Computed values

r2SCAN+rVV10 predicts that RuNiCu in I4mm has a resistivity–mean free path product in the basal plane of 5.388 10⁻¹⁶ Ω m² and a product of resistivity and electron mean free path along the c direction of 8.736 10⁻¹⁶ Ω m².